DFT results

[DFT (LDA)] orthorhombic Al₃Ag (space group Cmmm): electronic DOS in a window of about ±0.2 eV centered on the Fermi energy = 0.346 states/eV per atom